DFT results

Formula; Functional; Volume of the unit cell [Å³]; Number of atoms in the cell
B2 ScIr; optB86b-vdW; 32.94; 2